DFT results

Y2ScZn6Al6 in Fmmm, #69 by r²SCAN+rVV10 → unit cell volume 1058 Å³, number of formula units Z 4, volume per atom 17.64 Å³
HgTl in Pm-3m, #221 by PBEsol → volume of the conventional unit cell 52.64 Å³, number of formula units Z 1
CoMn in P4/mmm by r²SCAN (remark: doubtful: the cell isn't fully relaxed) → volume of the unit cell 24.48 Å³, number of atoms in the cell 2
BaPdSiGe2 in I4mm by HSE06 → cell volume V (Z = 2) 208.9 Å³
HfZrTi2O8 in Pm, #6 by PBEsol → unit cell volume 127.4 Å³, number of formula units Z 1
ruthenium diselenide in Pa-3, #205 by r²SCAN+D4 → unit cell volume (Z = 4) 211.0 Å³, volume per atom 17.58 Å³
CdHgTe2 in P-4m2, #115 by PBEsol → unit-cell volume 137.7 Å³, number of formula units Z 1
NiPtH6 in R-3, #148 by HSE06 → unit cell volume (hexagonal axes, Z = 3) 182.3 Å³
MnFe in P6mm, #183 by MACE-MPA-0 (machine-learned potential) → unit cell volume 66.90 Å³, number of formula units Z 3, volume per atom 11.15 Å³
Sb2S2Te in I41md by LDA (remark: doubtful: it relaxed to a cell whose proportions differ from the given one's by over 8%) → volume of the conventional unit cell 554.5 Å³, number of formula units Z 4
Ti12In3Sb in Pmmm by r²SCAN → conventional cell volume 288.6 Å³, number of atoms in the cell 16, volume per atom 18.04 Å³
Bi3(TeO6)(BO3) in P63, #173 by HSEsol → volume of the conventional unit cell 383.6 Å³, number of formula units Z 2, volume per atom 13.70 Å³